Calculated properties

Q: What does r2SCAN shifted to the HSE06 gap give for CaGeO$_{3}$ (space group No. 15)?
A: The refractive index in the long-wavelength limit is 1.74, the electronic contribution to the dielectric constant is 3.03, the refractive index at a wavelength of 589 nm is 1.76, the static electronic birefringence is 0.037, the birefringence Δn at 589 nm is 0.037 and the Abbe number is 49.

Task: estimate the r2SCAN+rVV10 and r2SCAN result for barium phosphide (BaP) (space group No. 189).
Answer: effective e$_{33}$ along the optimum direction 0.11 C/m², longitudinal d$_{max}$ 3.6 pC/N, largest piezoelectric shear constant d 7.2 pC/N, hydrostatic charge coefficient d$_{h}$ (absolute value) 0.0 pC/N, largest longitudinal open-circuit electric field per unit uniaxial stress 36.2 mV m/N and maximum thickness-mode electromechanical coupling coefficient k_t² 0.2 %

Task: estimate the hybrid DFT (HSE06) result for a Nb dopant on a W site (Nb$_\text{W}$) in strontium tungsten oxide (SrWO$_{4}$) (space group No. 125).
Answer: (+/-) level relative to the valence band maximum 1.79 eV and (+/-) level's depth below the conduction band minimum 3.55 eV

Task: estimate the DFT (r2SCAN) result for a (0 1 0)-oriented surface of magnesium beryllium sulfide (MgBe$_{2}$S$_{3}$) (space group No. 9) (t$_{film}$ = 5.5 Å).
Answer: E$_{vac}$ − E$_{CBM}$ 2.7 eV

Q: What does DFT (r2SCAN) give for a (11$\bar{2}$0)-oriented surface of Hf-Ti-Mo compound HfTi$_{4}$Mo$_{3}$ (space group No. 166)?
A: The surface energy γ is 2.2 J/m2.

Task: estimate the DFT-PBEsol result for iridium silicide (Ir$_{16}$Si$_{9}$) (space group No. 225).
Answer: cell volume per atom 14 Å³/atom

Q: What does DFT (LDA) give for PbB$_{2}$HfO$_{6}$ (space group No. 148)?
A: The hole conductivity effective mass (directional harmonic mean) is 1.774 m_e.

Q: What does DFT (r2SCAN) give for a (1 3 1)-oriented surface of zirconium nitride (Zr$_{5}$N$_{6}$) (space group No. 12)?
A: The E$_{vac}$ − E$_{F}$ is 2.6 eV.

Q: What does r2SCAN+U give for SrFeSi4O10 (space group P4/ncc)?
A: The energy above the convex hull is 1 meV/atom and the density ρ is 3.17 g/cc.

Task: estimate the r2SCAN+rVV10 result for Ba3Sn2P4 (space group C2/c).
Answer: electron effective mass m$_{e}$* along the b direction 0.12 m_e, electron m* at 8° relative to the c axis 0.31 m_e and effective electron mass at 8° to the a* axis 1.1 m_e

Q: What does r2SCAN+rVV10 give for bismuth americium sulfide (Bi$_{3}$AmS$_{6}$) (space group No. 11)?
A: The first-neighbor distance r(Bi–S) is 2.64 Å and the first-neighbor distance r(Am–S) is 2.86 Å.

Task: estimate the PBEsol+DMFT at 600 K with a fixed double counting, paramagnetic result for cobalt nickel boride (Co$_{6}$Ni$_{2}$B) (space group No. 123) (double counting: fixed, bands: pbesol, kelvin: 600).
Answer: DMFT gap in the paramagnetic phase 0.0 eV, DFT+DMFT mass enhancement factor 3.07, electronic specific heat coefficient γ per formula unit from dynamical mean-field theory 181.7 mJ/(mol K²), largest persistent on-site moment along one axis in the paramagnetic DMFT solution 1.39 Bohr magnetons and largest instantaneous local magnetic moment along one axis from DMFT 1.82 Bohr magnetons

Q: What does DFT (r2SCAN) give for InCuAgY$_{3}$Al$_{3}$ (space group No. 174)?
A: The density ρ is 5.546 g/cc, the ⟨d$_{NN}$⟩ is 2.789 Å, the length of lattice vector a is 7.169 Å, the lattice parameter c is 4.264 Å and the mean distance between the indium site and the 9 closest atoms is 3.012 Å.

Q: What does hybrid DFT (HSE06) give for the F-Ti pair (F$_\text{C}$–Ti$_\text{Si}$) in 4H-SiC (space group No. 186)?
A: The total magnetisation (charge state +3) is 0 Bohr magnetons, the total magnetisation (charge state +1) is 0 Bohr magnetons, the total magnetisation (charge state 0) is 1 Bohr magnetons and the total magnetisation (charge state -1) is 0 Bohr magnetons.

Task: estimate the DFT (r2SCAN) result for Zn$_{2}$Te$_{3}$O$_{8}$ (space group No. 15).
Answer: hole effective mass at 10° from [10$\bar{1}$] 3.7 m_e, hole effective mass along the b axis 5.5 m_e and hole effective mass at 14° from [101] 10 m_e

Task: estimate the DFT (r2SCAN) result for barium lanthanum iridium oxide (Ba$_{3}$LaIrO$_{6}$) (space group No. 167).
Answer: F$_{vib}$(50 K) 46 meV/atom, F$_{vib}$(100 K) 43 meV/atom, F$_{vib}$(200 K) 28 meV/atom, F$_{vib}$(298 K) 4 meV/atom, F$_{vib}$(600 K) -109 meV/atom and F$_{vib}$(1000 K) -317 meV/atom

Q: What does r2SCAN with HSE06 band edges give for a Ge antisite on the N site (Ge$_\text{N}$) in Sr$_{7}$GeN$_{6}$ (space group No. 60) (Wyckoff 8d, x = 0.04, y = 0.4, z = 0.36, at equilibrium with the competing phases the host would decompose into) (remark: further charges may be stable)?
A: The formation energy E$_{f}$ of the defect with charge +1 for a Fermi level at the top of the valence band is 1.61 eV, the formation energy E$_{f}$ of the defect with charge 0 for a Fermi level at the top of the valence band is 2.55 eV and the formation energy E$_{f}$ of the defect with charge -1 for a Fermi level at the top of the valence band is 4.06 eV.

Q: What does DFT (r2SCAN) give for tantalum rhodium germanide (TaRhGe) (space group No. 216) (calculated at 300 K)?
A: The cubic anharmonic force as a percentage of the harmonic force at classical thermal displacements is 12, the four-phonon scattering as a percentage of all scattering of heat-carrying phonons is 2 and the Wigner coherence term as a percentage of total κ$_{L}$ is 1.

Q: What does hybrid DFT (HSE06) give for the (010) surface of NiMnO2F2 (space group P2/c) (ending in 2 F over Ni, from the bulk band edges)?
A: The E$_{vac}$ − E$_{CBM}$ is 4.2 eV.

Task: estimate the DFT (r2SCAN) result for GeTe$_{2}$ (space group No. 122).
Answer: optical dielectric constant calculated with r2SCAN 10.90

Q: What does r2SCAN+U give for calcium-ferrite-type Cr$_{2}$CaO$_{4}$ (calculated at 600 K)?
A: The cubic anharmonic force as a percentage of the harmonic force at classical thermal displacements is 19, the four-phonon scattering as a percentage of all scattering of heat-carrying phonons is 6 and the Wigner coherence term as a percentage of total κ$_{L}$ is 8.

Q: What does r2SCAN+rVV10 give for Cu$_{4}$Ge$_{3}$SiO$_{12}$ (space group No. 25) (remark: without LO-TO splitting)?
A: The ω$_{max}$(Γ) is 1023 cm-1.

Task: estimate the BEEF-vdW result for IrIn2 (space group Fddd) (-2.25% uniaxial strain along [100]).
Answer: DOS within ~0.4 eV of E$_{F}$ 0.512 states/eV per atom

Task: estimate the dielectric-dependent PBE0 result for a-Hf$_{0.6}$La$_{0.4}$O$_{1.54}$N$_{0.17}$/GaN (remark: a learned potential made the glass).
Answer: calculated E$_{g}$ of the dielectric 4.84 eV

Q: What does HSEsol give for NdPd2Sn2 (space group I4/mmm) (remark: doubtful: the run may have ended in a false, metastable or unconverged electronic or spin state)?
A: The net spin moment is 0.8 μB/atom.

Task: estimate the DFT (r2SCAN) result for thallium vanadium sulfide (TlV$_{2}$S$_{4}$) (space group No. 44).
Answer: average Bader volume per Tl atom 30.3 Å3, average Bader volume per V atom 9.2 Å3 and average Bader volume per S atom 23.4 Å3

Task: estimate the DFT (r2SCAN) result for iron beryllium phosphide (Fe$_{2}$BeP) (space group No. 225).
Answer: E$_{f}$ -0.2 eV per atom

Task: estimate the DFT (r2SCAN) result for cesium lithium gallium sulfide (Cs$_{2}$Li$_{3}$GaS$_{4}$) (space group No. 72).
Answer: effective mass of electrons 0.49 m_e

Task: estimate the r2SCAN+rVV10 with HSE06 band edges result for a S dopant on a P site (S$_\text{P}$) in In$_{3}$AsP$_{2}$ (space group No. 9) (Wyckoff position 4a at (0.38, 0.42, 0.13), chemical potentials most favourable to the defect).
Answer: formation energy E$_{f}$ of the defect with charge +1 for a Fermi level at the top of the valence band -0.66 eV and formation energy E$_{f}$ of the defect with charge 0 for a Fermi level at the top of the valence band 0.40 eV

Q: What does r2SCAN+rVV10 give for SrBiF6 (space group R-3m)?
A: The first-neighbor distance r(Bi–F) is 2.13 Å and the first-neighbor distance r(Sr–F) is 2.64 Å.

Q: What does DFT (r2SCAN) give for Rh$_{6}$La$_{2}$GeB (space group No. 59)?
A: The interband imaginary permittivity ε″ at 0.5 eV is 38, the interband imaginary permittivity ε″ at 0.75 eV is 34, the interband imaginary permittivity ε″ at 1 eV is 36, the interband imaginary permittivity ε″ at 1.25 eV is 36, the interband imaginary permittivity ε″ at 1.5 eV is 33 and the interband imaginary permittivity ε″ at 2 eV is 21.

Q: What does r2SCAN+rVV10 give for Im-3m Nb(111) on P63/mmc InSe(0001)?
A: The minimum atom–atom distance between film and substrate is 2.54 Å and the interfacial dipole is -1.29 eV.